Computed values

According to r2SCAN, from the optical spectrum, Sc11TiO16 (space group I4/mmm) has a plasma energy of the free electrons of 3.25 eV.
According to r2SCAN, from the optical spectrum, Ta2Fe3Co (space group P63/mmc) has a plasma energy of the free electrons of 3.01 eV.
According to r2SCAN, from the optical spectrum, tau-MnAl (space group P4/mmm) has a plasma energy of the free electrons of 4.12 eV.
According to r2SCAN, from the optical spectrum, Pt₂MnAl (space group I4/mmm, tetragonal) has a plasma energy of the free electrons of 5.06 eV.
At the r2SCAN, from the optical spectrum level, δ′-Ti2N (space group I41/amd) shows a plasma energy of the free electrons of 3.09 eV.